DFT results

formula	space group	case	theory	result
As1 Ge6 Sb3	#6	temperature: 300	Boltzmann equation in r2SCAN+rVV10	isotropic average of the lattice thermal conductivity tensor at 300 K (Boltzmann transport, r2SCAN meta-GGA) 10.50 W m⁻¹ K⁻¹; κ_lat along the lowest-conductivity axis (T = 300 K, r2SCAN+rVV10) 1.78 W m⁻¹ K⁻¹; highest-to-lowest directional ratio of lattice thermal conductivity κ_l at 300 K obtained by solving the BTE with r2SCAN force constants 11.27; mean relative phonon linewidth at 300 K (dispersion-corrected r2SCAN) 0.5 %; relative coherence contribution to the lattice thermal conductivity at 300 K (BTE, r2SCAN) 0.44 %
Be1 P1 Rb1	#62	temperature: 300	Boltzmann equation in r2SCAN+rVV10	isotropic average of the lattice thermal conductivity tensor at 300 K (Boltzmann transport, r2SCAN meta-GGA) 3.86 W m⁻¹ K⁻¹; κ_lat along the lowest-conductivity axis (T = 300 K, r2SCAN+rVV10) 0.99 W m⁻¹ K⁻¹; κ_lat anisotropy (most conductive over least conductive direction) at T = 300 K in r2SCAN with a dispersion correction 9.7; mean relative phonon linewidth at 300 K (dispersion-corrected r2SCAN) 2.8 %; relative coherence contribution to the lattice thermal conductivity at 300 K (BTE, r2SCAN) 2.00 %
Ag1 Ga1 P4 Sn2	#82	temperature: 300, grain: 50	Boltzmann equation in r2SCAN	isotropic average of the lattice thermal conductivity tensor at 300 K (Boltzmann transport, r2SCAN meta-GGA) 14.57 W m⁻¹ K⁻¹; r2SCAN BTE phonon thermal conductivity κ_ph in the direction of poorest heat conduction at 300 K 13.96 W m⁻¹ K⁻¹; highest-to-lowest directional ratio of lattice thermal conductivity κ_l at 300 K obtained by solving the BTE with r2SCAN force constants 1.07; r2SCAN Boltzmann-equation mean phonon linewidth relative to frequency at 300 K 0.49 %; relative coherence contribution to the lattice thermal conductivity at 300 K (BTE, r2SCAN) 0.37 %; average lattice thermal conductivity at 300 K for a grain size of 50 nm (r2SCAN) 3.8 W m⁻¹ K⁻¹
scandium aluminate (ScAlO3)	#160	temperature: 300, grain: 1	Boltzmann equation in r2SCAN	isotropic average of the lattice thermal conductivity tensor at 300 K (Boltzmann transport, r2SCAN meta-GGA) 21.16 W m⁻¹ K⁻¹; r2SCAN BTE phonon thermal conductivity κ_ph in the direction of poorest heat conduction at 300 K 18.55 W m⁻¹ K⁻¹; highest-to-lowest directional ratio of lattice thermal conductivity κ_l at 300 K obtained by solving the BTE with r2SCAN force constants 1.21; r2SCAN Boltzmann-equation mean phonon linewidth relative to frequency at 300 K 1.50 %; relative coherence contribution to the lattice thermal conductivity at 300 K (BTE, r2SCAN) 1.00 %; average lattice thermal conductivity at 300 K for a grain size of 1 nm (BTE, r2SCAN) 1.64 W m⁻¹ K⁻¹